Computed values

crystal	symmetry	system	theory	remark	result
ScZnIn2	P4/mmm	-	WC	-	Debye temperature from elastic constants 323.7 K
InSiTe3	C2/m	freestanding sheet, 2 layers thick	HISS	-	VBM depth below vacuum 5.89 eV
Na3PdIn2O6	C2/m	-	hybrid DFT (HSE06)	-	calculated VBM–CBM gap 2.04 eV
amorphous Al–Sr–Hf–O (23.3 at.% Al, 8.8 at.% Sr, 8 at.% Hf and 59.8 at.% O)	-	-	r2SCAN+rVV10	a learned potential made the glass; this method failed its lab check; its conductivities tend to be low	κ at 300 K in the Allen-Feldman model 0.808 W/m-K; thermal diffusivity D at T = 300 K 0.361 mm²/s
lithium hexahydridoplatinate(IV)	Fm-3m	-	HSE06+BSE	-	first bright exciton energy EX 4.948 eV; RI at 589 nm (incl. excitons) 2.260
osmium monoboride	I41md	-	DFT (r2SCAN)	-	shear modulus 174 GPa; E-modulus 451 GPa
Mg3PN	P4/mbm	-	r2SCAN with spin–orbit coupling	-	S (undoped, 900 K) -443 uV/K
α-alumina	R-3c	-	DFT (r2SCAN)	-	electron eff. mass (ab plane) 0.39 m₀; electron effective mass along [001] 0.42 m₀
zinc phosphorus trisulfide	C2/m	bromine substitutional on sulfur, crystallographic position 8j, x/a = 0.25, y/b = 0.33, z/c = 0.25	r2SCAN+rVV10 with HSE06 band edges	further charges may be stable	(+1/-1) defect level above the top of the valence band 1.79 eV; (+1/-1) defect level below the bottom of the conduction band 1.39 eV
SnZrO4	P2/c	-	Boltzmann equation in r2SCAN	-	proportion of κL due to wave-like phonon tunnelling at 300 K (Boltzmann equation, r2SCAN) 3.08 %; lattice thermal conductivity anisotropy ratio κ_max/κ_min at 300 K (BTE, r2SCAN) 1.41; smallest principal value of the lattice thermal conductivity tensor at 300 K from the Boltzmann transport equation with r²SCAN 10.04 W/m-K; average relative linewidth ⟨Γ/ω⟩ at 300 K from the r2SCAN phonon Boltzmann equation 1.35 %; average lattice thermal conductivity at 300 K (r2SCAN) 12.4 W/m-K
Ir6WZr	P-6m2	-	PET-OMat-S (machine-learned potential)	-	wavenumber of the lowest-lying optical phonon at the Brillouin zone centre (negative if imaginary) 90.35 1/cm
Rb2RuF6	P-3m1	-	DFT (r2SCAN)	-	net magnetic moment μ 0.00 μB/atom